Calculated properties

When Ba$_{4}$MnO$_{12}$Pa$_{3}$ (Im-3m) is calculated with r²SCAN, the average interband dielectric loss factor ε″ over the 800–2500 nm band is 0.09.
We ran r²SCAN on MnW$_{5}$ (Cmmm) and found that its average interband dielectric loss factor ε″ over the 800–2500 nm band is 53.
When Sc5HfNi6 (Immm) is calculated with r²SCAN, the average interband dielectric loss factor ε″ over the 800–2500 nm band is 12.
We ran r²SCAN on Sc6CoSb2 (P-62m) and found that its average interband dielectric loss factor ε″ over the 800–2500 nm band is 27.
We ran r²SCAN on BCTa$_{2}$ (Cmcm) and found that its average interband dielectric loss factor ε″ over the 800–2500 nm band is 24.
When Pt5GaP (P4/mmm) is calculated with r²SCAN, the average interband dielectric loss factor ε″ over the 800–2500 nm band is 27.
We ran r²SCAN on AuRa$_{4}$ (Pm-3m) and found that its average interband dielectric loss factor ε″ over the 800–2500 nm band is 28.
We ran r2SCAN+rVV10 on AgSe$_{2}$ (C2/m) and found that its average interband dielectric loss factor ε″ over the 800–2500 nm band is 15.
When MoSiZr (I4/mmm) is calculated with r²SCAN, the average interband dielectric loss factor ε″ over the 800–2500 nm band is 37.
When FePS (Pmn2$_{1}$) is calculated with r²SCAN, the average interband dielectric loss factor ε″ over the 800–2500 nm band is 11.
We ran r²SCAN on SrPd3Si2 (Imma) and found that its average interband dielectric loss factor ε″ over the 800–2500 nm band is 26.
We ran r²SCAN on SSc$_{6}$Te$_{2}$ (C2/m) and found that its average interband dielectric loss factor ε″ over the 800–2500 nm band is 28.